First-principles data

r2SCAN gives IrCoMnGe in P4_2/mmc a total magnetic moment per formula unit of 5.01 μB. r2SCAN predicts that AuPd2Li3 in P-3m1 has a magnetic moment of 0.00 μB per formula unit. PBEsol gives NiCoFe2 in P4/mmm a total magnetic moment per formula unit of 7.76 μ_B. HSE06 gives PtMn3 in P4mm (remark: not the ground state) a total spin moment of 0.00 μB per formula unit. optB86b-vdW predicts that AlCoMn2Sc2 in C2/m (remark: another spin order may be lower) has a total spin moment of 1.65 μB/formula unit. r2SCAN predicts that BiNiHo in F-43m (remark: other calculations of this phase find no net moment) has a total magnetic moment per formula unit of 3.79 μB. r2SCAN predicts that Pt3CoV in C2/c has a net magnetic moment of 0.00 μB/formula unit. r²SCAN+rVV10 predicts that Sr2LiGe3 in Fddd has a magnetic moment of 0.00 μB per formula unit. r²SCAN+rVV10 gives PdSeS in P21 a net moment per formula unit of 0.00 μB. HSE06 gives Cu2TbAg6K5F32 in C2 (remark: 4f moments left out) a total spin moment per formula unit of 0.00 μB. r2SCAN predicts that Mg2Y2BaC3 in P-1 has a total magnetic moment of 0.00 μB per formula unit. r2SCAN predicts that Nb10C7 in C2/m has a magnetic moment of 0.00 μB per formula unit.